Calculated properties

Ge3Si3N8 (C2) | PET-OMat-S (machine-learned potential) | cell volume: 298.8 Å³ | number of formula units Z: 2